## Cr6PdPtN2 (Fm-3m), +6.75% shear strain between [001] and [110]
SevenNet-l3i5 (machine-learned potential) results
lowest zone-centre optic mode frequency (negative when imaginary): -133.8 cm⁻¹

## Ba2CaAs2 (Ibam)
r2SCAN results
volume per atom: 36 Å³ per atom

## Tl2PtBr2Cl4 (I4/mmm)
PET-OMAD-S (machine-learned potential) results
largest normal-mode wavenumber at the simulation cell's Brillouin-zone center: 335.2 cm⁻¹

## Zn3Ga4Al (R-3m)
r2SCAN results
ħω_p: 10.19 eV
square root of the mean-square Fermi velocity: 14.2 ×10⁵ m/s
ρ0λ product: 6.95 ×10⁻¹⁶ Ω m²
ħω_p,min: 10.04 eV
maximum Drude plasma frequency: 10.48 eV
ρλ along the most favorable axis: 6.86 ×10⁻¹⁶ Ω m²

## Cs2RbFeF6 (Fm-3m), neutral Li_i, 30-atom cell
vdW-DF2 results
total spin magnetic moment of the cell: 14 μ_B
largest single-site spin moment (m_max): 4.050 μ_B

## Rb2CoF6 (Fm-3m), -2.4% uniaxial strain along [001]
r²SCAN+rVV10 results
magnetic moment per atom: 0.6 μB per atom

## murdochite-type Mg6MnO8
r²SCAN+U results
valence-band separation Ev1 − Ev2 within the VBM spin channel: 0.00 eV

## La2Ni9In (Cmmm)
r2SCAN results
bandwidth of spin-wave excitations: 202 meV